LiHBrCl (space group Cm)
functional: r2SCAN+rVV10
exfoliation energy without layer relaxation: 42.0 meV/Å²
interlayer distance in the bulk crystal: 6.06 Å
closest interlayer contact distance: 2.23 Å